- Mg2CoSn2 (space group C2/c): r2SCAN meta-GGA number of 3d electrons per cobalt atom in filled states 8.1, mean energy of the filled cobalt 3d states measured from the Fermi level -1.78 eV, number of 5s electrons per tin atom in filled states 1.7, mean energy of the filled tin 5s states measured from the Fermi level -7.45 eV, number of 5p electrons per tin atom in filled states 3.4, mean energy of the filled tin 5p states measured from the Fermi level -2.60 eV
- La2Pt4GaGe3 (space group P-4m2): r2SCAN meta-GGA number of 4s electrons per gallium atom in filled states 1.2, mean energy of the filled gallium 4s states measured from the Fermi level -6.74 eV, number of 4p electrons per gallium atom in filled states 2.1, mean energy of the filled gallium 4p states measured from the Fermi level -3.34 eV, number of 4s electrons per germanium atom in filled states 1.4, mean energy of the filled germanium 4s states measured from the Fermi level -9.25 eV
- Cr2AsSe (space group P-6m2): r2SCAN meta-GGA number of 4p electrons per selenium atom in filled states 4.7, mean energy of the filled selenium 4p states measured from the Fermi level -4.42 eV
- K2Os3NbO12 (space group C2): r2SCAN meta-GGA number of 2p electrons per oxygen atom in filled states 4.8, centroid of the occupied O 2p PDOS (E_VBM = 0) -4.23 eV
- Tb3Zn11 (space group Immm): r2SCAN meta-GGA number of 5d electrons per terbium atom in filled states 3.0, mean energy of the filled terbium 5d states measured from the Fermi level -2.15 eV, number of 3d electrons per zinc atom in filled states 10, mean energy of the filled zinc 3d states measured from the Fermi level -7.50 eV
- LaMgRu (space group Cmce): r2SCAN meta-GGA number of 5d electrons per lanthanum atom in filled states 2.4, mean energy of the filled lanthanum 5d states measured from the Fermi level -2.12 eV, number of 4f electrons per lanthanum atom in filled states 0.3, mean energy of the filled lanthanum 4f states measured from the Fermi level -1.87 eV, number of 4d electrons per ruthenium atom in filled states 7.6, mean energy of the filled ruthenium 4d states measured from the Fermi level -2.29 eV
- C16H12F3NO3 (space group P-1): r2SCAN+rVV10 number of 2p electrons per nitrogen atom in filled states 3.5, centroid of the occupied N 2p PDOS (E_VBM = 0) -6.49 eV, number of 2p electrons per fluorine atom in filled states 5.1, centroid of the occupied F 2p PDOS (E_VBM = 0) -5.77 eV
- PtCu5Al2 (space group Pbam): r2SCAN meta-GGA number of 5d electrons per platinum atom in filled states 9.1, mean energy of the filled platinum 5d states measured from the Fermi level -4.17 eV, number of 3d electrons per copper atom in filled states 9.7, mean energy of the filled copper 3d states measured from the Fermi level -3.45 eV, number of 3p electrons per aluminum atom in filled states 2.6, mean energy of the filled aluminum 3p states measured from the Fermi level -4.42 eV
- C6H10Cl2CuN14 (space group P21/c): r2SCAN+rVV10 number of 1s electrons per hydrogen atom in filled states 0.7, centroid of the occupied H 1s PDOS (E_VBM = 0) -6.34 eV, number of 3p electrons per chlorine atom in filled states 5.6, centroid of the occupied Cl 3p PDOS (E_VBM = 0) -1.95 eV
- BaRhOF4 (space group Pbcm): r2SCAN meta-GGA number of 5p electrons per barium atom in filled states 5.9, mean energy of the filled barium 5p states measured from the Fermi level -10.85 eV, number of 4d electrons per rhodium atom in filled states 6.8, mean energy of the filled rhodium 4d states measured from the Fermi level -3.24 eV, number of 2p electrons per oxygen atom in filled states 4.8, mean energy of the filled oxygen 2p states measured from the Fermi level -3.99 eV
- ScZr2NiAg2Al3 (space group Amm2): r2SCAN meta-GGA number of 4d electrons per silver atom in filled states 9.6, mean energy of the filled silver 4d states measured from the Fermi level -5.73 eV, number of 3p electrons per aluminum atom in filled states 2.6, mean energy of the filled aluminum 3p states measured from the Fermi level -2.93 eV
- C8H8ClNO6 (space group P-1): r2SCAN+rVV10 number of 2p electrons per nitrogen atom in filled states 3.5, centroid of the occupied N 2p PDOS (E_VBM = 0) -6.43 eV, number of 3p electrons per chlorine atom in filled states 1.4, centroid of the occupied Cl 3p PDOS (E_VBM = 0) -7.40 eV
- Zr3AsTe3 (space group P21/m): r2SCAN+rVV10 number of 4d electrons per zirconium atom in filled states 3.1, mean energy of the filled zirconium 4d states measured from the Fermi level -3.02 eV, number of 4s electrons per arsenic atom in filled states 1.5, mean energy of the filled arsenic 4s states measured from the Fermi level -12.21 eV, number of 4p electrons per arsenic atom in filled states 3.7, mean energy of the filled arsenic 4p states measured from the Fermi level -4.35 eV
- LiLaOTe (space group P4/nmm): r2SCAN meta-GGA number of 5d electrons per lanthanum atom in filled states 1.3, centroid of the occupied La 5d PDOS (E_VBM = 0) -3.14 eV, number of 4f electrons per lanthanum atom in filled states 0.2, centroid of the occupied La 4f PDOS (E_VBM = 0) -2.36 eV, number of 2p electrons per oxygen atom in filled states 4.7, centroid of the occupied O 2p PDOS (E_VBM = 0) -3.06 eV
- LaMgIr2Ga2 (space group P-3m1): r2SCAN meta-GGA number of 4s electrons per gallium atom in filled states 1.3, mean energy of the filled gallium 4s states measured from the Fermi level -7.10 eV, number of 4p electrons per gallium atom in filled states 2.3, mean energy of the filled gallium 4p states measured from the Fermi level -3.42 eV
- Tl5AsSe (space group P21/m): r2SCAN+rVV10 number of 6s electrons per thallium atom in filled states 1.7, mean energy of the filled thallium 6s states measured from the Fermi level -5.56 eV, number of 6p electrons per thallium atom in filled states 1.2, number of 4s electrons per arsenic atom in filled states 1.6, mean energy of the filled arsenic 4s states measured from the Fermi level -10.28 eV, number of 4p electrons per arsenic atom in filled states 3.6